According to r2SCAN, Nd6CdSi2S14 (P3) has a m_h* (ab plane) of 2.2 mₑ and a m_h* along c of 4.2 mₑ.